First-principles data

rock-salt zirconium nitride, +4.5% shear, axes [001] and [110] by DFT-r2SCAN → density of states N(E) averaged over approximately E$_{F}$ ± 0.2 eV 0.317 states/eV per atom, mean carrier speed at the Fermi energy 10.30 10⁵ m/s, τ$_{shear}$ 5.337 GPa
La-Sc-Ga compound LaSc$_{2}$Ga$_{3}$ (P4/mmm), (001) plane strained biaxially by +1.6% by rev-vdW-DF2 → density of states N(E) averaged over approximately E$_{F}$ ± 0.2 eV 0.533 states/eV per atom, E(ε) − E(0) 2.947 meV per atom, mean in-plane stress σ$_{∥}$ (positive = tensile) 1.483 GPa
Ti-Zn-Al compound TiZnAl (P6$_{3}$/mmc) by BLYP (remark: doubtful) → density of states N(E) averaged over approximately E$_{F}$ ± 0.2 eV 0.524 states/eV per atom
Ta2WMo3 (Amm2) by vdW-DF3-opt2 → density of states N(E) averaged over approximately E$_{F}$ ± 0.2 eV 0.509 states/eV per atom
TiAuAl (P63/mmc) by TPSS → density of states N(E) averaged over approximately E$_{F}$ ± 0.2 eV 0.916 states/eV per atom
Ta-Ni compound TaNi$_{5}$ (Cmmm), (001) plane strained biaxially by -2.25% by mBEEF → density of states N(E) averaged over approximately E$_{F}$ ± 0.2 eV 0.802 states/eV per atom
Co$_{2}$FeNiS$_{6}$ (cobalt iron nickel sulfide) (R3), uniaxial strain ε = -0.75% along [0001] by DFT (LDA) → density of states N(E) averaged over approximately E$_{F}$ ± 0.2 eV 0.468 states/eV per atom
Au$_{3}$InSb (gold indium antimonide) (P$\bar{6}$m2) by r²SCAN+rVV10 → density of states N(E) averaged over approximately E$_{F}$ ± 0.2 eV 0.485 states/eV per atom